Calculated properties

When MgInSnBi [P4mm] is calculated with r²SCAN, the calculated band gap is 0.00 eV.
When Fe$_{2}$AlSi [P4/mmm, tetragonal] is calculated with r2SCAN+SOC, the Fe orbital magnetic moment (spin quantization axis along c) is 0.013 Bohr magnetons and the orbital contribution to the Fe magnetic moment with spins oriented along the a axis is 0.013 Bohr magnetons.
When a Se self-interstitial in BaIn$_{2}$Se$_{4}$ [Fddd, orthorhombic] (in the growth that favours it most) is calculated with r2SCAN+rVV10 with HSE06 band edges, the formation energy in the +2 charge state with the Fermi level at the valence band maximum is -0.20 eV, the formation energy in the +1 charge state with the Fermi level at the valence band maximum is 0.13 eV, the formation energy in the 0 charge state with the Fermi level at the valence band maximum is 0.63 eV, the formation energy in the -1 charge state with the Fermi level at the valence band maximum is 2.63 eV and the formation energy in the -2 charge state with the Fermi level at the valence band maximum is 4.10 eV.
Experimentally, Bi2Se3 (tetradymite, R-3m) has a band gap of 0.27 eV (298 K). We ran HSE06+D3(BJ) on Bi$_{2}$Se$_{3}$ [C2/m, monoclinic] and found that its calculated band gap is 0.84 eV.
We ran r2SCAN+rVV10 on CdIBr$_{2}$ [P$\bar{1}$, triclinic] and found that its 4d orbital population per Cd atom (occupied states) is 10, its occupied Cd 4d band centre relative to the VBM is -8.28 eV, its 5p orbital population per I atom (occupied states) is 5.0, its occupied I 5p band centre relative to the VBM is -1.90 eV, its 4p orbital population per Br atom (occupied states) is 5.6 and its occupied Br 4p band centre relative to the VBM is -2.71 eV.
We ran r²SCAN on Zn$_{3}$(BO$_{3}$)(PO$_{4}$) [Cm, monoclinic] and found that its stiffness coefficient c$_{46}$ is 11.0 GPa.
When Ti2NbAl2 [Pmn21] is calculated with PBEsol, the enthalpy of formation is -0.34 eV/atom.
We ran r²SCAN on Ba$_{2}$CdPBi [Cmc2$_{1}$, orthorhombic] (remark: doubtful: this method may have relaxed the cell to another structure than the given one) and found that its strong optical absorption onset E$_{onset}$ at 10 μm⁻¹ is 1.694 eV, its reflectance (589 nm) is 40.39 %, its real part of the complex refractive index at 589 nm is 4.107, its extinction coefficient k at 589 nm is 1.216, its real part of the complex refractive index at 193 nm is 1.164 and its extinction coefficient k at 193 nm is 1.800.